{"formula": "CaGe(PO₄)₂", "sg": "C2/c", "case": "mobile holes (h⁺)", "xc": "HSE06 + SOC", "S (900 K, doping 1e+18 cm⁻³) [μV/K]": 766, "S (900 K, doping 1e+19 cm⁻³) [μV/K]": 568, "S (900 K, doping 1e+20 cm⁻³) [μV/K]": 371, "S (900 K, doping 1e+21 cm⁻³) [μV/K]": 183}
{"formula": "MoGe₂", "sg": "Pnma", "case": "n-type conduction", "xc": "r2SCAN + SOC", "remark": "The undoped crystal's own electrons and holes change the coefficient by 10 μV/K or more up to 10²⁰ per cm³ at 300 K, up to 10²⁰ at 600 K and up to 10²¹ at 900 K, and the second set's often at heavier doping and lower temperature too. Those values, of which some even have their sign reversed, hang on the overlap, and on giving electrons and holes the same relaxation time", "S (900 K, doping 1e+19 cm⁻³) [μV/K]": -8, "S (900 K, doping 1e+20 cm⁻³) [μV/K]": -14, "S (900 K, doping 1e+21 cm⁻³) [μV/K]": -55}
{"formula": "RbPt₂S₃", "sg": "R3̄m", "case": "mobile holes (h⁺)", "xc": "HSE06 + SOC", "S (900 K, doping 1e+18 cm⁻³) [μV/K]": 793, "S (900 K, doping 1e+19 cm⁻³) [μV/K]": 595, "S (900 K, doping 1e+20 cm⁻³) [μV/K]": 397, "S (900 K, doping 1e+21 cm⁻³) [μV/K]": 201}
{"formula": "Ir₃Ge₇", "sg": "Im3̄m", "case": "n-type conduction", "xc": "HSE06 + SOC", "S (900 K, doping 1e+18 cm⁻³) [μV/K]": 43, "S (900 K, doping 1e+19 cm⁻³) [μV/K]": 42, "S (900 K, doping 1e+20 cm⁻³) [μV/K]": 31, "S (900 K, doping 1e+21 cm⁻³) [μV/K]": -53}
{"formula": "LiGaSi₂O₆ clinopyroxene", "sg": "C2/c", "case": "n-type conduction", "xc": "r2SCAN + SOC", "S (900 K, doping 1e+18 cm⁻³) [μV/K]": -537, "S (900 K, doping 1e+19 cm⁻³) [μV/K]": -340, "S (900 K, doping 1e+20 cm⁻³) [μV/K]": -158}
{"formula": "rubidium-intercalated graphite (RbC₈)", "case": "mobile holes (h⁺)", "xc": "HSE06 + SOC", "S (900 K, doping 1e+18 cm⁻³) [μV/K]": -16, "S (900 K, doping 1e+19 cm⁻³) [μV/K]": -16, "S (900 K, doping 1e+20 cm⁻³) [μV/K]": -16, "S (900 K, doping 1e+21 cm⁻³) [μV/K]": -18}
{"formula": "Ca₃SeS₂", "sg": "P3̄m1", "case": "n-type conduction", "xc": "r2SCAN + SOC", "S (900 K, doping 1e+18 cm⁻³) [μV/K]": -644, "S (900 K, doping 1e+19 cm⁻³) [μV/K]": -446, "S (900 K, doping 1e+20 cm⁻³) [μV/K]": -253, "S (900 K, doping 1e+21 cm⁻³) [μV/K]": -91}
{"formula": "Bi₄V₂O₁₁", "sg": "Cm", "case": "mobile holes (h⁺)", "xc": "HSE06 + SOC", "S (900 K, doping 1e+18 cm⁻³) [μV/K]": 721, "S (900 K, doping 1e+19 cm⁻³) [μV/K]": 523, "S (900 K, doping 1e+20 cm⁻³) [μV/K]": 325, "S (900 K, doping 1e+21 cm⁻³) [μV/K]": 136}
{"formula": "BaAg₂TiS₄", "sg": "I222", "case": "n-type conduction", "xc": "r2SCAN + SOC", "remark": "The undoped crystal's own electrons and holes change the coefficient by 10 μV/K or more up to 10¹⁸ per cm³ at 600 K and up to 10¹⁹ at 900 K, and the second set's often at heavier doping and lower temperature too. Those values, of which some even have their sign reversed, hang on the gap, and on giving electrons and holes the same relaxation time. r2SCAN usually makes a gap too narrow. HSE06 gives these bands a gap of 1.25 eV", "S (900 K, doping 1e+18 cm⁻³) [μV/K]": 203, "S (900 K, doping 1e+19 cm⁻³) [μV/K]": -258, "S (900 K, doping 1e+20 cm⁻³) [μV/K]": -320, "S (900 K, doping 1e+21 cm⁻³) [μV/K]": -154}
{"formula": "Y2SiO5", "sg": "Pnma", "case": "holes", "xc": "HSE06 + SOC", "S (900 K, doping 1e+18 cm⁻³) [μV/K]": 820, "S (900 K, doping 1e+19 cm⁻³) [μV/K]": 622, "S (900 K, doping 1e+20 cm⁻³) [μV/K]": 423, "S (900 K, doping 1e+21 cm⁻³) [μV/K]": 221}
{"formula": "NiGeS₃", "sg": "C2/m", "case": "n-type conduction", "xc": "r2SCAN + SOC", "remark": "The undoped crystal's own electrons and holes change the coefficient by 10 μV/K or more up to 10¹⁸ per cm³ at 900 K, and the second set's often at heavier doping and lower temperature too. Those values hang on the gap, and on giving electrons and holes the same relaxation time. r2SCAN usually makes a gap too narrow", "S (900 K, doping 1e+20 cm⁻³) [μV/K]": -339, "S (900 K, doping 1e+21 cm⁻³) [μV/K]": -168}
{"formula": "Ba₃Ge₂N₂", "sg": "P2₁/m", "case": "n-type conduction", "xc": "r2SCAN + SOC", "remark": "The undoped crystal's own electrons and holes change the coefficient by 10 μV/K or more up to 10²¹ per cm³ at 300 K, up to 10²¹ at 600 K and up to 10²¹ at 900 K, and the second set's often at heavier doping and lower temperature too. Those values hang on the overlap, and on giving electrons and holes the same relaxation time. r2SCAN can close a real gap. HSE06 gives these bands no gap", "S (900 K, doping 1e+18 cm⁻³) [μV/K]": -22, "S (900 K, doping 1e+19 cm⁻³) [μV/K]": -21, "S (900 K, doping 1e+20 cm⁻³) [μV/K]": -21, "S (900 K, doping 1e+21 cm⁻³) [μV/K]": -13}
{"formula": "aluminate sodalite Sr₄Al₆WO₁₆", "sg": "I4̄3m", "case": "mobile holes (h⁺)", "xc": "r2SCAN + SOC", "S (900 K, doping 1e+18 cm⁻³) [μV/K]": 724, "S (900 K, doping 1e+19 cm⁻³) [μV/K]": 525, "S (900 K, doping 1e+20 cm⁻³) [μV/K]": 328, "S (900 K, doping 1e+21 cm⁻³) [μV/K]": 144}
{"formula": "NaAlSiO₄", "sg": "P2₁3", "case": "n-type conduction", "xc": "HSE06 + SOC", "S (900 K, doping 1e+18 cm⁻³) [μV/K]": -551, "S (900 K, doping 1e+19 cm⁻³) [μV/K]": -354, "S (900 K, doping 1e+20 cm⁻³) [μV/K]": -170}
{"formula": "Ca₃Al₂Ge₂", "sg": "Immm", "case": "mobile holes (h⁺)", "xc": "HSE06 + SOC", "S (900 K, doping 1e+18 cm⁻³) [μV/K]": -3, "S (900 K, doping 1e+19 cm⁻³) [μV/K]": -3, "S (900 K, doping 1e+21 cm⁻³) [μV/K]": -7}
{"formula": "Ag₂PdF₆", "sg": "P4₂/mnm", "case": "n-type conduction", "xc": "r2SCAN + SOC", "remark": "The undoped crystal's own electrons and holes change the coefficient by 10 μV/K or more up to 10¹⁹ per cm³ at 900 K, and the second set's often at heavier doping and lower temperature too. Those values hang on the gap, and on giving electrons and holes the same relaxation time. r2SCAN usually makes a gap too narrow", "S (900 K, doping 1e+18 cm⁻³) [μV/K]": -473, "S (900 K, doping 1e+19 cm⁻³) [μV/K]": -512, "S (900 K, doping 1e+20 cm⁻³) [μV/K]": -350, "S (900 K, doping 1e+21 cm⁻³) [μV/K]": -159}